Computed values

We ran HSE06+D3 on pyrophanite (MnTiO$_{3}$) (remark: D3 may have made this false) and found that its calculated VBM–CBM gap is 3.61 eV.
We ran r²SCAN on La2NiPdAs2 (P-6m2) and found that its absolute value of the nuclear quadrupole coupling constant of nickel is 24.1 MHz and its highest zero-field quadrupole resonance frequency of the Ni nuclei is 12.0 MHz.
We ran r²SCAN+rVV10 on monoclinic K$_{2}$Sc$_{2}$ZrTe$_{6}$ (C2/m) and found that its number of 5p electrons per tellurium atom in filled states is 4.7 and its barycentre of the filled part of the Te 5p band referenced to the valence band edge E$_{v}$ is -2.35 eV.
When orthorhombic K$_{2}$NaLiZn$_{2}$Se$_{4}$ (C222) (on the lattice of K2NaLiZn2Te4) is calculated with PBEsol (remark: without LO-TO splitting), the highest Γ-point phonon frequency is 350 cm-1.
When cubic SrNiP (P2$_{1}$3) is calculated with r²SCAN, the Sr 4d PDOS at E$_{F}$ (states/eV/Sr atom) is 0.19, the Ni 3d PDOS at E$_{F}$ (states/eV/Ni atom) is 0.40 and the P 3p PDOS at E$_{F}$ (states/eV/P atom) is 0.25.
When trigonal InAl$_{3}$Sb$_{2}$As$_{2}$ (P3m1) is calculated with TASK, the calculated VBM–CBM gap is 0.87 eV.
When the Co$_{Al}$ defect in rhombohedral Al$_{6}$Ge$_{5}$ (R-3c) (1 in 24) is calculated with LDA (remark: doubtful: it includes the strain energy of another functional's geometry), the substitution energy E$_{sub}$ is 1.11 eV.
We ran r²SCAN on tetragonal EuMnSbF (P4/nmm) and found that its shortest Eu–F bond length is 2.52 angstrom and its shortest Mn–Sb bond length is 2.73 angstrom.